First-principles data

Task: estimate the r2SCAN+rVV10 result for Tl2Hg2PdBr8 (C2/m).
Answer: electric field gradient (EFG) Vzz at thallium nuclei -3.51 ×10²¹ V/m² and asymmetry parameter of the electric field gradient at Tl 0.55

Q: What does r2SCAN give for Pt2Si3 (Pnma, orthorhombic)?
A: The mass per unit volume is 9.86 g/cm³, the cohesive energy of the solid is 5.36 eV/atom and the DOS at EF is 0.421 per eV per atom.

Q: What does r2SCAN give for LiNb4O6 (Pmmm, orthorhombic)?
A: The C44 is 86.5 GPa, the C55 is 34.8 GPa and the C66 is 96.7 GPa.

Q: What does PBEsol+DMFT give for Nb5Mo4Co (P4/mmm, tetragonal)?
A: The max. long-lived d moment (PM state) is 0.535 μB, the max. instantaneous d moment is 1.756 μB and the quasiparticle mass renormalisation is 1.290.